DFT results

With DFT (PBEsol), we obtain for ordered In0.2Ga0.8Sb in Cm a unit cell volume (20 atoms) of 594.5 Å³ and a volume per atom of 29.72 Å³.
Calculations on Be3B2O6 in P42/mnm with PET-OMat-S+D3(BJ) (machine-learned potential) yield a unit cell volume (Z = 2) of 153.0 Å³.
With r2SCAN+rVV10, we obtain for Li2O13Si6 in P-1 a unit cell volume of 564.1 Å³ and a number of atoms in the cell of 42.
With hybrid DFT (HSE06), we obtain for AgLaMg4 in P4/mmm a unit cell volume of 143.9 Å³, a number of atoms in the cell of 6 and a volume per atom of 23.98 Å³.
With r2SCAN+U, we obtain for F9Ti2Tl2 in P1 a unit cell volume (Z = 1) of 215.8 Å³.
Calculations on Se6Ta2Tc in Cm with r2SCAN+rVV10 yield a unit cell volume (18 atoms) of 383.6 Å³ and a volume per atom of 21.31 Å³.
With DFT (PBE), we obtain for Na3VO4 in I-42m a unit cell volume of 245.3 Å³ and a number of atoms in the cell of 16.
With revTPSS, we obtain for BaGe2IrRu in I-4m2 a unit cell volume of 203.0 Å³ and a number of formula units Z of 2.
With DFT (PBEsol), we obtain for Na6OPo2 in P-3m1 a unit cell volume (Z = 1) of 220.1 Å³ and a volume per atom of 24.46 Å³.
With hybrid DFT (HSE06), we obtain for B5N4As in Imm2 a unit cell volume (20 atoms) of 142.9 Å³.
Calculations on Cr7Ta in I4/mmm with DFT (PBEsol) yield a unit cell volume of 191.8 Å³ and a number of atoms in the cell of 16.
Calculations on Al2ZnZr in P4/mmm with PET-MAD-S 1.6 (machine-learned potential) yield a unit cell volume (4 atoms) of 66.61 Å³.
With DFT (r2SCAN), we obtain for HfSi8TaTi2 in Pm a unit cell volume (Z = 1) of 178.0 Å³.
With DFT (r2SCAN), we obtain for tetragonal thallium monoselenide a unit cell volume of 470.1 Å³ and a number of formula units Z of 8.
With LAK, we obtain for galaxite (manganese aluminate) a unit cell volume (Z = 8) of 558.9 Å³.
Calculations on SrB4Se7 in Pmn21 with DFT (r2SCAN) yield a unit cell volume of 464.2 Å³ and a number of atoms in the cell of 24.
With DFT (r2SCAN), we obtain for Be2F5Rb in P321 a unit cell volume (8 atoms) of 115.0 Å³.
With DFT (PBE), we obtain for Zn5SSe2Te2 in R3m a unit cell volume (hexagonal axes) of 756.3 Å³ and a number of formula units Z of 3.
Calculations on GaIn2P3 in P3m1 with DFT (PBE) yield a unit cell volume (Z = 1) of 147.8 Å³.
With DFT (r2SCAN), we obtain for BeFSbSr in P4/nmm a unit cell volume (8 atoms) of 160.6 Å³.
Calculations on Al2PdPt3Zr2 in P3m1 with optB86b-vdW yield a unit cell volume (8 atoms) of 137.1 Å³.
Calculations on tetragonal pentamolybdenum trisilicide in I4/mcm with OFR2 yield a unit cell volume of 450.9 Å³, a number of atoms in the cell of 32 and a volume per atom of 14.09 Å³.
With SevenNet-0 (machine-learned potential), we obtain for Al2O3Rb2S in R-3m a unit cell volume (hexagonal axes) of 490.6 Å³ and a number of formula units Z of 3.
With DFT (PBEsol), we obtain for FeGe2PdSr in I-4m2 a unit cell volume of 185.6 Å³ and a number of atoms in the cell of 10.